DFT results

With B3PW91, we obtain for K₂YBiTe₄ (space group P2/m, no. 10) a computed minimum direct band gap of 2.619 eV.
Calculations on RbUCl₅ (space group C2/c, no. 15) with r2SCAN+U yield an E_hull of 27 meV atom⁻¹ and a mass per unit volume of 3.29 g/cm^3.
With r2SCAN meta-GGA, we obtain for NaCe4N5 (space group C2/m) a ρ × λ (worst axis) of 209 ×10⁻¹⁶ Ω m² and a spin polarization of the current of 21 %.
With PET-OMat-S (machine-learned potential), we obtain for Hf₃AlN (space group Cmcm, no. 63) a cell volume per atom of 16.8 Å^3/atom.
Calculations on ScBiO₃(001) surface (space group Pnma, no. 62) (11.1-Å-thick slab) with HSE06 hybrid DFT yield a computed minimum direct band gap of 3.486 eV.
Calculations on KPdF₆ (space group R3̄m, no. 166) (-1.2% [11̄00] uniaxial strain) with r2SCAN meta-GGA yield a density of states within about 0.2 eV of the Fermi energy of 1.072 states/eV per atom, an energy relative to the unstrained structure of 0.416 meV atom⁻¹ and an applied uniaxial stress (σ > 0 for tension) of -0.545 GPa.
Calculations on C₁₀H₂₆Cl₂N₆NiO₈ (space group P1̄, no. 2) with r2SCAN+rVV10 yield an E_hull of 104 meV atom⁻¹, an E_coh per atom of 4.30 eV/atom and a mass per unit volume of 1.72 g/cm^3.
With r2SCAN meta-GGA, we obtain for MgIrF₆ (space group R3̄, no. 148) a mass per unit volume of 5.51 g/cm^3, a signed distance to the hull of all other phases (positive above) of -58 meV atom⁻¹ and an E_coh per atom of 4.25 eV/atom.